Simulation summary

We ran r2SCAN on NbPt3Zn2 (space group P4/mmm) (remark: metallic, and in good metals electrons carry most of the heat) and found that its ratio of bulk to shear moduli (K/G) is 2.45, its longitudinal elastic wave velocity (vl) is 4.63 km s⁻¹, its transverse sound velocity is 2.38 km s⁻¹, its mean sound speed is 2.67 km s⁻¹, its θ_Debye is 323 K and its glass limit of κ_lat is 0.87 W/m-K. When PdSn4/3C-SiC (110) is calculated with r2SCAN, the specific interface energy γi is 1.84 J/m^2. When Hf2Zn3Ga3 (space group Pmmm) is calculated with r2SCAN, the ⟨q_Bader⟩(Hf) is 1.32 e, the ⟨q_Bader⟩(Zn) is -0.33 e and the ⟨q_Bader⟩(Ga) is -0.54 e. When CaScIn (space group P6_3/mmc) is calculated with r2SCAN, the Sc–In nearest-neighbor distance is 2.99 angstrom and the closest Ca–Ca contact distance is 3.42 angstrom.